{"formula": "NaH", "sg": "Fm-3m", "xc": "DFT-PBE", "unit cell volume (Z = 4) [Å³]": 113.0, "volume per atom [Å³]": 14.12}